Within DFT-r2SCAN, BaUO2(PO4)F (space group P21/c) is found to have a heat capacity Cv at 50 K of 47 J/(mol K), a heat capacity Cv at 100 K of 98 J/(mol K), a heat capacity Cv at 200 K of 153 J/(mol K), a heat capacity Cv at 298 K of 183 J/(mol K), a heat capacity Cv at 600 K of 224 J/(mol K) and a heat capacity Cv at 1000 K of 239 J/(mol K).
Within r²SCAN+rVV10, amorphous Sn60In20W20 oxide (remark: a learned potential made the glass) is found to have a S_vib at room temperature of 2.42 k_B per atom and an E_ZPE of 69.5 meV per atom.
Ti3Nb (space group I4/mmm) was studied in DFT-r2SCAN, where its energy above the convex hull equals 92 meV per atom, its atomisation energy per atom equals 5.03 eV atom⁻¹, its density of states at the Fermi energy equals 1.16 per eV per atom, its bare electronic specific heat coefficient γ equals 10.92 mJ/(mol K²) and its crystal density equals 5.59 g/cm^3. As measured, Ti0.75Nb0.25 (alloy) has a Sommerfeld coefficient of 8.45 mJ/(mol K²) (low-temperature specific heat).
Within DFT-r2SCAN, In1 La1 Pt2 (space group P6_3/mmc, hexagonal) is found to have an energy above the convex hull of 5 meV per atom, an atomisation energy per atom of 5.45 eV atom⁻¹, a density of states at the Fermi energy of 0.49 per eV per atom, a bare electronic specific heat coefficient γ of 4.56 mJ/(mol K²), a crystal density of 12.13 g/cm^3 and a formation energy with SOC of -0.985 eV atom⁻¹.
Au8 Ca3 Sn1 (space group R3m, rhombohedral) was studied in DFT-r2SCAN, where its energy above the convex hull equals 85 meV per atom, its atomisation energy per atom equals 3.62 eV atom⁻¹, its density of states at the Fermi energy equals 0.28 per eV per atom, its bare electronic specific heat coefficient γ equals 7.9 mJ/(mol K²), its crystal density equals 11.96 g/cm^3 and its formation energy with SOC equals -0.557 eV atom⁻¹.
Within DFT-r2SCAN, Cr2 Mn1 Ti1 (space group F-43m, cubic) is found to have an energy above the convex hull of 102 meV per atom, an atomisation energy per atom of 3.68 eV atom⁻¹, a density of states at the Fermi energy of 0.78 per eV per atom, a bare electronic specific heat coefficient γ of 7.36 mJ/(mol K²) and a crystal density of 6.46 g/cm^3.
Y2PdGe6 (space group Amm2) was studied in DFT-r2SCAN, where its energy above the convex hull equals 85 meV per atom, its atomisation energy per atom equals 4.48 eV atom⁻¹, its density of states at the Fermi energy equals 0.23 per eV per atom, its bare electronic specific heat coefficient γ equals 4.95 mJ/(mol K²) and its crystal density equals 6.64 g/cm^3.
Within PBEsol+DMFT, As2 Ca1 Ni2 Sc1 (space group P-3m1, trigonal) is found to have an electronic specific-heat coefficient γ of 9.120 mJ/(mol K²).
Ag2 Ga2 Mg3 (space group Immm, orthorhombic) was studied in DFT-r2SCAN, where its energy above the convex hull equals 42 meV per atom, its atomisation energy per atom equals 2.51 eV atom⁻¹, its density of states at the Fermi energy equals 0.28 per eV per atom, its bare electronic specific heat coefficient γ equals 4.62 mJ/(mol K²) and its crystal density equals 5.53 g/cm^3.
Ge3 Pt2 (space group P6_3/mmc, hexagonal) was studied in PET-MAD, harmonic, at constant volume, on a structure that the potential relaxed and DFT didn't, where its MLIP harmonic CV(298 K) equals 120.0 J/(mol K).
Within DFT-r2SCAN, Cr1 H8 Mg2 Pu1 (space group P-3m1, trigonal) is found to have an energy above the convex hull of 58 meV per atom, an atomisation energy per atom of 2.68 eV atom⁻¹, a density of states at the Fermi energy of 0.28 per eV per atom, a bare electronic specific heat coefficient γ of 8.0 mJ/(mol K²), a crystal density of 5.40 g/cm^3 and a formation energy with SOC of -0.267 eV atom⁻¹.
Within DFT-r2SCAN, Mg1 Ni2 (space group P6_3/mmc, hexagonal) is found to have an energy above the convex hull of 0.0 meV per atom, an atomisation energy per atom of 3.84 eV atom⁻¹, a density of states at the Fermi energy of 1.05 per eV per atom, a bare electronic specific heat coefficient γ of 7.41 mJ/(mol K²) and a crystal density of 6.11 g/cm^3.
Within PET-MAD, harmonic, on a structure that the potential relaxed and DFT didn't, O5 Sc2 W1 (space group C2/m, monoclinic) is found to have a MLIP ratio of the top to the bottom of the first phonon gap (1 if gapless) of 1.02, an EZP (ML potential) of 67.6 meV per atom and a vibrational entropy at 298 K from a machine-learning potential of 139.2 J/(mol K).
Within r²SCAN+rVV10, amorphous ZnO–Ga2O3–In2O3 (55.1 mol% ZnO, 25.4 mol% Ga2O3, 19.6 mol% In2O3) (remark: a learned potential made the glass) is found to have a S_vib at room temperature of 2.63 k_B per atom and an E_ZPE of 63.0 meV per atom.
MgGeAs2 (space group I-42d) was studied in first-order quasi-harmonic phonons in HSE06 (with r²SCAN's k-mesh correction), where its αL (directional avg., 300 K, HSE06) equals 5.0 ×10⁻⁶ K⁻¹, its mean linear thermal expansion coefficient from 300 to 1000 K calculated with HSE06 equals 5.7 ×10⁻⁶ K⁻¹, its HSE06 Grüneisen parameter γ at room temperature equals 0.58, its thermal pressure coefficient γV at room temperature calculated with HSE06 equals 0.89 MPa/K, its HSE06-calculated bulk modulus in the Reuss approximation at room temperature equals 58.3 GPa and its Cp(300 K) from HSE06 equals 92.0 J/(mol K).
Within r²SCAN+rVV10, Ge1 Te4 Th4 (space group C2/m, monoclinic) is found to have an energy above the convex hull of 4 meV per atom, an atomisation energy per atom of 5.69 eV atom⁻¹, a density of states at the Fermi energy of 0.43 per eV per atom, a bare electronic specific heat coefficient γ of 9.00 mJ/(mol K²), a crystal density of 8.43 g/cm^3 and a formation energy with SOC of -1.302 eV atom⁻¹.